Calculated properties

Crystal & Symmetry & Case & Functional & Remark & Result \\
\hline
Cu$_2$InCrO$_4$ & P-3m1 & at 600 K & r2SCAN+U & - & ω at 50% κ$_{ph}$ accumulation (100 nm grains) 106 1/cm; ω at 90% κ$_{ph}$ accumulation (100 nm grains) 248 1/cm \\
rutile MnF$_2$ & - & - & BLYP & - & highest phonon frequency as q → 0 including the nonanalytic term 440 1/cm \\
Ca$_5$Al$_2$Sb$_6$ & Pbam & - & r2SCAN+SOC & The undoped crystal's own electrons and holes change the coefficient by 10 μV/K or more up to 10¹⁹ per cm³ at 600 K and up to 10²⁰ at 900 K, and the second set's often at heavier doping and lower temperature too. Those values hang on the gap, and on giving electrons and holes the same relaxation time. r2SCAN usually makes a gap too narrow. HSE06 gives these bands a gap of 0.55 eV & intrinsic σ/τ along the a axis at 300 K 0.00090 ×10¹⁸ per Ω m s; intrinsic σ/τ along the a axis at 600 K 0.050 ×10¹⁸ per Ω m s; intrinsic σ/τ along the a axis at 900 K 0.25 ×10¹⁸ per Ω m s; ratio of b-axis electrical conductivity to relaxation time at 300 K without doping 0.0059 ×10¹⁸ per Ω m s; ratio of b-axis electrical conductivity to relaxation time at 600 K without doping 0.34 ×10¹⁸ per Ω m s; ratio of b-axis electrical conductivity to relaxation time at 900 K without doping 1.4 ×10¹⁸ per Ω m s \\
Zr4NbC4 & I4/m & (001) surface, 7.0 Å film & r2SCAN+SOC & doubtful: it includes the strain energy of another functional's geometry & γ$_{surf}$ 1.73 J m-2 \\
Ti$_4$Zn$_3$ & P6/mmm & - & r2SCAN meta-GGA & - & spontaneous magnetization 0.11 T; electron spin polarisation at ε$_F$ -10 % \\
BaMg$_6$Zn$_3$ & P2$_1$/m & - & r2SCAN meta-GGA & - & Ba 5p electron count per atom (filled states) 6.0; E$_F$-referenced center of mass of the occupied Ba 5p partial DOS -13.86 eV; Zn 3d electron count per atom (filled states) 10; E$_F$-referenced center of mass of the occupied Zn 3d partial DOS -7.45 eV \\
Ga$_3$NAs$_2$ & I-4m2 & - & DFT (PBEsol) & without LO-TO splitting & highest-frequency Γ mode without LO–TO splitting 436 1/cm \\
NSe & C2/c & at 0.5 GPa & rev-vdW-DF2 & - & calculated direct band gap 1.501 eV \\
Ba2Cu4USe6 & P21/c & - & r2SCAN shifted to the HSE06 gap & - & refractive index at 589 nm for light polarized at 28° to a 2.83; refractive index at 589 nm at 11° to the c axis 2.98; RI at 589 nm (along b) 3.33 \\
InAs/AlSb$_{0.9375}$As$_{0.0625}$, coherently strained to (001)-oriented InAs & - & - & HSE06+SOC & - & conduction band lineup (AlSb0.9375As0.0625 measured from InAs) 1.363 eV; valence band lineup (InAs measured from AlSb0.9375As0.0625) -0.198 eV; calculated band gap E$_g$ of InAs 0.300 eV; calculated band gap E$_g$ of AlSb0.9375As0.0625 1.465 eV \\
KAuCl4 & P21/c & - & r2SCAN+SOC & The undoped crystal's own electrons and holes change the coefficient by 10 μV/K or more up to 10¹⁸ per cm³ at 900 K, and the second set's often at heavier doping and lower temperature too. Those values hang on the gap, and on giving electrons and holes the same relaxation time. r2SCAN usually makes a gap too narrow. HSE06 gives these bands a gap of 2.59 eV; The holes are so heavy that they may hop rather than move in bands, which the calculation assumes & intrinsic Seebeck coefficient along the direction of highest electrical conductivity at 900 K -851 μV/K; undoped Seebeck coefficient along the second-best conducting direction at 900 K -612 μV/K; intrinsic Seebeck coefficient along the least conductive principal axis at 900 K -506 μV/K \\
HfZrO$_4$ & Pc & ($\mathrm{Sc_{Hf}}$–$\mathrm{Vac_{O}}$) defect complex, an ordered alloy & HSE06 hybrid DFT & shallow levels aren't counted & highest thermodynamically stable charge state 2 e; minimum stable charge -3 e \\
Zn3TeS2 & Cc & interstitial H, in the growth that favours it most & r2SCAN with HSE06 band edges & - & defect formation energy with E$_F$ halfway between the VBM and CBM 1.97 eV \\
Zn$_2$GeSiN$_4$ & P2$_1$ & point defect $\mathrm{Vac_{Si}}$ & HSE06 hybrid DFT & further charges may be stable & trap level E$_t$ − E$_v$ (3−/4−) 3.52 eV \\
CoNiSi$_4$ & P4/mmm & at 600 K & r2SCAN meta-GGA & - & phonon frequency below which 50% of the heat is carried 149 1/cm; phonon frequency below which 90% of the heat is carried 308 1/cm \\
Cs$_3$AgF$_7$ & P4/mbm & - & r2SCAN meta-GGA & - & T$_C$ 0.97 K; molecular-field ordering temperature 1.2 K; Θ$_{CW}$ 1.2 K; magnon bandwidth W 1.5 meV \\